First-principles data

Ba3SrO4 [Pm-3m]
functional: r2SCAN meta-GGA
theoretical Eg^dir: 2.51 eV